| compound | space group | method | result |
|---|---|---|---|
| B5N3As2 | Amm2 | r²SCAN | average DOS within approximately ±0.4 eV of the Fermi level 0.123 states/eV per atom; max. Γ phonon freq. (computed cell) 1430 cm^-1 |
| Hf2Nb3TiC6 | C2/m | N12 | average DOS within approximately ±0.4 eV of the Fermi level 0.315 states/eV per atom |